Within r2SCAN+rVV10, AsPO4 (Pnma) is found to have an average net Bader charge per As atom of 1.95 e, an average net Bader charge per P atom of 3.87 e and an average net Bader charge per O atom of -1.46 e.